DFT results

triclinic Ag5Zn2Ga2 (space group No. 2)
functional: r2SCAN
modulus of elasticity in shear: 11.4 GPa
modulus of elasticity in tension: 32.9 GPa
Poisson ratio: 0.44
ρ: 9.12 g/cm³
bulk modulus under hydrostatic loading: 81.8 GPa
universal anisotropy factor AU: 27

C26H32N2NiO2S4 (space group P-1)
functional: r2SCAN+rVV10
modulus of elasticity in shear: 4.7 GPa
modulus of elasticity in tension: 12.6 GPa
Poisson ratio: 0.33
ρ: 1.54 g/cm³
bulk modulus under hydrostatic loading: 10.7 GPa
universal anisotropy factor AU: 3.5

hexagonal Zr4GeC3 (space group No. 194)
functional: r2SCAN
modulus of elasticity in shear: 129 GPa
modulus of elasticity in tension: 313 GPa

cubic SnV4S8 (space group No. 216)
functional: r2SCAN
modulus of elasticity in shear: 38.6 GPa
modulus of elasticity in tension: 95.3 GPa
Poisson ratio: 0.24
ρ: 3.86 g/cm³
bulk modulus under hydrostatic loading: 60.1 GPa
universal anisotropy factor AU: 0.25

hydrohalite (NaCl·2H2O)
functional: r2SCAN+rVV10
modulus of elasticity in shear: 8.1 GPa
modulus of elasticity in tension: 21.8 GPa
Poisson ratio: 0.34
ρ: 1.72 g/cm³
bulk modulus under hydrostatic loading: 22.4 GPa
universal anisotropy factor AU: 0.41
experiment: density 1.63 g/cm³ (hydrohalite, specific gravity)

monoclinic Zr3Au4Ga2 (space group No. 12)
functional: r2SCAN
modulus of elasticity in shear: 60.5 GPa
modulus of elasticity in tension: 159 GPa
Poisson ratio: 0.31
ρ: 12.2 g/cm³
bulk modulus under hydrostatic loading: 136 GPa
universal anisotropy factor AU: 0.37

cubic NaIrCdH6 (space group No. 216)
functional: r2SCAN
modulus of elasticity in shear: 29.9 GPa
modulus of elasticity in tension: 77.0 GPa
Poisson ratio: 0.29
ρ: 6.61 g/cm³
bulk modulus under hydrostatic loading: 60.4 GPa
universal anisotropy factor AU: 0.00

orthorhombic Nb2Pt3 (space group No. 71)
functional: r2SCAN
modulus of elasticity in shear: 108 GPa
modulus of elasticity in tension: 283 GPa

cubic Fe3Pt (space group No. 225)
functional: r2SCAN
modulus of elasticity in shear: 78 GPa
modulus of elasticity in tension: 207 GPa

As2Se2S (space group C2/m)
functional: r2SCAN+rVV10
modulus of elasticity in shear: 9.7 GPa
modulus of elasticity in tension: 25.3 GPa
Poisson ratio: 0.31
ρ: 4.75 g/cm³
bulk modulus under hydrostatic loading: 17.1 GPa
universal anisotropy factor AU: 5.1

Sr4LaMn5O13 (space group Pm)
functional: r2SCAN+U
modulus of elasticity in shear: 80.7 GPa
modulus of elasticity in tension: 202 GPa
Poisson ratio: 0.25
ρ: 5.60 g/cm³
bulk modulus under hydrostatic loading: 132 GPa
universal anisotropy factor AU: 0.14

defect chalcopyrite zinc aluminum telluride
functional: r2SCAN+rVV10
modulus of elasticity in shear: 22.6 GPa
modulus of elasticity in tension: 56.4 GPa
Poisson ratio: 0.25
ρ: 4.91 g/cm³
bulk modulus under hydrostatic loading: 37.3 GPa
universal anisotropy factor AU: 0.80
experiment: density 4.9 g/cm³